{"compound": "ZrGe0.25Si0.75", "space_group": "Pnma, No. 62", "system": "disordered solid solution", "method": "r2SCAN", "mean nearest neighbour distances (Zr–Ge) [Å]": 2.82, "mean nearest neighbour distances (Zr–Si) [Å]": 2.80, "mean nearest neighbour distances (Ge–Ge) [Å]": 2.59, "mean nearest neighbour distances (Ge–Si) [Å]": 2.54, "mean nearest neighbour distances (Si–Si) [Å]": 2.48}
{"compound": "LaTi1.5Cr0.5Al20", "space_group": "Fd-3m, No. 227", "system": "disordered solid solution", "method": "r2SCAN", "mean nearest neighbour distances (Ti–Al) [Å]": 2.71, "mean nearest neighbour distances (Cr–Al) [Å]": 2.68}
{"compound": "ScNb0.9Ta0.1O4", "space_group": "P2/c, No. 13", "system": "disordered solid solution", "method": "r2SCAN", "mean nearest neighbour distances (Nb–O) [Å]": 2.01, "mean nearest neighbour distances (Ta–O) [Å]": 2.00}
{"compound": "Cd0.75Zn0.25SnAs2", "space_group": "I-42d, No. 122", "system": "disordered solid solution", "method": "r2SCAN+rVV10", "mean nearest neighbour distances (Cd–As) [Å]": 2.63, "mean nearest neighbour distances (Zn–As) [Å]": 2.48}
{"compound": "ZrC0.233N0.767", "space_group": "Fm-3m, No. 225", "system": "disordered solid solution", "method": "r2SCAN", "mean nearest neighbour distances (Zr–C) [Å]": 2.30, "mean nearest neighbour distances (Zr–N) [Å]": 2.31}
{"compound": "B0.867Ni0.133As", "space_group": "F-43m, No. 216", "system": "disordered solid solution", "method": "r2SCAN", "mean nearest neighbour distances (B–As) [Å]": 2.08, "mean nearest neighbour distances (Ni–As) [Å]": 2.24}
{"compound": "Sn0.119Ge0.881O2", "space_group": "P42/mnm", "system": "random alloy", "method": "r2SCAN", "mean nearest neighbour distances (Sn–O) [Å]": 2.02, "mean nearest neighbour distances (Ge–O) [Å]": 1.90}
{"compound": "Sn0.486Sr0.514Te", "space_group": "Fm-3m, No. 225", "system": "disordered solid solution", "method": "r2SCAN+rVV10", "mean nearest neighbour distances (Sn–Te) [Å]": 3.23, "mean nearest neighbour distances (Sr–Te) [Å]": 3.30}